Computed values

* Mg2TiGeN4 [Pmn21]: r²SCAN number of electrons in occupied 3d states per Ti atom 2.2, DOS-weighted average of E − E_VBM over occupied Ti 3d states -2.15 eV, number of electrons in occupied 4s states per Ge atom 1.0, DOS-weighted average of E − E_VBM over occupied Ge 4s states -10.22 eV, number of electrons in occupied 4p states per Ge atom 1.2, DOS-weighted average of E − E_VBM over occupied Ge 4p states -3.54 eV
* Ta4C2AsP [P-6m2]: r²SCAN number of electrons in occupied 4p states per As atom 3.7, occupied As 4p band center relative to the Fermi level -4.51 eV, number of electrons in occupied 3p states per P atom 3.7, occupied P 3p band center relative to the Fermi level -4.70 eV
* K2BiPuO6 [Fm-3m]: r2SCAN+U number of electrons in occupied 6d states per Pu atom 1.7, DOS-weighted average of E − E_VBM over occupied Pu 6d states -3.69 eV, number of electrons in occupied 5f states per Pu atom 4.7, DOS-weighted average of E − E_VBM over occupied Pu 5f states -2.53 eV, number of electrons in occupied 2p states per O atom 4.7, DOS-weighted average of E − E_VBM over occupied O 2p states -2.62 eV
* Ba2Zn2(PO4)2(TeO3) [P21/c]: r²SCAN number of electrons in occupied 5s states per Te atom 1.3, DOS-weighted average of E − E_VBM over occupied Te 5s states -7.69 eV, number of electrons in occupied 5p states per Te atom 1.9, DOS-weighted average of E − E_VBM over occupied Te 5p states -3.83 eV, number of electrons in occupied 2p states per O atom 5.2, DOS-weighted average of E − E_VBM over occupied O 2p states -2.66 eV
* sodium mercury tin telluride (Na2HgSnTe4) [C2]: r2SCAN+rVV10 number of electrons in occupied 5d states per Hg atom 10, DOS-weighted average of E − E_VBM over occupied Hg 5d states -6.53 eV, number of electrons in occupied 5s states per Sn atom 1.3, DOS-weighted average of E − E_VBM over occupied Sn 5s states -7.86 eV, number of electrons in occupied 5p states per Sn atom 2.2, number of electrons in occupied 5s states per Te atom 1.8
* La8IrPd2 intermetallic [C2/m]: r²SCAN number of electrons in occupied 5d states per La atom 2.1, occupied La 5d band center relative to the Fermi level -1.42 eV, number of electrons in occupied 4f states per La atom 0.1, occupied La 4f band center relative to the Fermi level -1.65 eV, number of electrons in occupied 5d states per Ir atom 7.9, occupied Ir 5d band center relative to the Fermi level -2.94 eV
* Sr2MnPt4Sn3 intermetallic [P-4m2]: r²SCAN number of electrons in occupied 5p states per Sn atom 3.0, occupied Sn 5p band center relative to the Fermi level -3.32 eV
* KLiSrCl4 [P21/m]: r2SCAN+rVV10 number of electrons in occupied 3p states per K atom 6.0, DOS-weighted average of E − E_VBM over occupied K 3p states -11.37 eV, number of electrons in occupied 3p states per Cl atom 5.8, DOS-weighted average of E − E_VBM over occupied Cl 3p states -1.21 eV
* Mg15Bi intermetallic [P-6m2]: r²SCAN number of electrons in occupied 6s states per Bi atom 2.0, occupied Bi 6s band center relative to the Fermi level -11.49 eV, number of electrons in occupied 6p states per Bi atom 4.6, occupied Bi 6p band center relative to the Fermi level -3.38 eV
* HfCoIn5 intermetallic [P4/mmm]: r²SCAN number of electrons in occupied 5d states per Hf atom 3.3, occupied Hf 5d band center relative to the Fermi level -2.54 eV, number of electrons in occupied 3d states per Co atom 8.1, occupied Co 3d band center relative to the Fermi level -1.49 eV, number of electrons in occupied 5s states per In atom 1.0, occupied In 5s band center relative to the Fermi level -6.30 eV
* Ti5TaFe6 [Cmmm]: r²SCAN number of electrons in occupied 3d states per Ti atom 2.9, occupied Ti 3d band center relative to the Fermi level -2.25 eV, number of electrons in occupied 5d states per Ta atom 4.1, occupied Ta 5d band center relative to the Fermi level -2.98 eV, number of electrons in occupied 3d states per Fe atom 7.0, occupied Fe 3d band center relative to the Fermi level -1.98 eV
* MgZnGa2 [Pnma]: r²SCAN number of electrons in occupied 3d states per Zn atom 10, occupied Zn 3d band center relative to the Fermi level -7.99 eV, number of electrons in occupied 4s states per Ga atom 1.3, occupied Ga 4s band center relative to the Fermi level -6.66 eV, number of electrons in occupied 4p states per Ga atom 2.8, occupied Ga 4p band center relative to the Fermi level -3.79 eV
* TlInGa2I8 [I-4m2]: r2SCAN+rVV10 number of electrons in occupied 4s states per Ga atom 1.1, DOS-weighted average of E − E_VBM over occupied Ga 4s states -7.15 eV, number of electrons in occupied 4p states per Ga atom 1.8, number of electrons in occupied 5p states per I atom 5.2, DOS-weighted average of E − E_VBM over occupied I 5p states -1.55 eV
* platinum tin phosphide (Pt7SnP2) [I4/mmm]: r²SCAN number of electrons in occupied 3p states per P atom 3.5, occupied P 3p band center relative to the Fermi level -6.67 eV
* Zn(NO3)2·2H2O [P21/c]: r2SCAN+rVV10 number of electrons in occupied 2p states per O atom 4.7, DOS-weighted average of E − E_VBM over occupied O 2p states -3.58 eV
* KCuTiTeSe2 [Cmcm]: r2SCAN+rVV10 number of electrons in occupied 3p states per K atom 6.0, occupied K 3p band center relative to the Fermi level -14.71 eV, number of electrons in occupied 3d states per Cu atom 9.7, occupied Cu 3d band center relative to the Fermi level -3.06 eV, number of electrons in occupied 3d states per Ti atom 2.7, occupied Ti 3d band center relative to the Fermi level -2.82 eV
* rubidium zinc nickel fluoride (Rb2ZnNiF6) [Fm-3m]: r2SCAN+U number of electrons in occupied 4p states per Rb atom 6.0, DOS-weighted average of E − E_VBM over occupied Rb 4p states -7.71 eV, number of electrons in occupied 3d states per Zn atom 10, DOS-weighted average of E − E_VBM over occupied Zn 3d states -3.56 eV, number of electrons in occupied 3d states per Ni atom 8.1, DOS-weighted average of E − E_VBM over occupied Ni 3d states -1.94 eV
* MgTeF6 [R-3]: r²SCAN number of electrons in occupied 5s states per Te atom 1.8, DOS-weighted average of E − E_VBM over occupied Te 5s states -7.62 eV, number of electrons in occupied 5p states per Te atom 1.3, DOS-weighted average of E − E_VBM over occupied Te 5p states -6.07 eV, number of electrons in occupied 2p states per F atom 5.7, DOS-weighted average of E − E_VBM over occupied F 2p states -3.64 eV
* vanadium tungsten germanide (V3W3Ge2) [R32]: r²SCAN number of electrons in occupied 4p states per Ge atom 3.1, occupied Ge 4p band center relative to the Fermi level -4.39 eV
* yttrium indium boride (Y3InB) [Pm-3m]: r²SCAN number of electrons in occupied 2p states per B atom 2.5, occupied B 2p band center relative to the Fermi level -1.05 eV
* GdNbO4 [P2/c]: r²SCAN number of electrons in occupied 5d states per Gd atom 1.1, DOS-weighted average of E − E_VBM over occupied Gd 5d states -2.84 eV, number of electrons in occupied 4f states per Gd atom 7.1, DOS-weighted average of E − E_VBM over occupied Gd 4f states -2.08 eV, number of electrons in occupied 4d states per Nb atom 2.5, DOS-weighted average of E − E_VBM over occupied Nb 4d states -3.49 eV
* potassium magnesium plutonium chloride (K2MgPuCl6) [P21/c]: r2SCAN+U number of electrons in occupied 3p states per Cl atom 5.6, DOS-weighted average of E − E_VBM over occupied Cl 3p states -5.77 eV
* CaPtCuGa2 [I-4m2]: r²SCAN number of electrons in occupied 5d states per Pt atom 9.1, occupied Pt 5d band center relative to the Fermi level -3.62 eV, number of electrons in occupied 3d states per Cu atom 9.7, occupied Cu 3d band center relative to the Fermi level -3.19 eV, number of electrons in occupied 4s states per Ga atom 1.3, occupied Ga 4s band center relative to the Fermi level -6.84 eV
* scandium niobium antimonide (ScNbSb) [I4/mmm]: r²SCAN number of electrons in occupied 5p states per Sb atom 3.8, occupied Sb 5p band center relative to the Fermi level -3.59 eV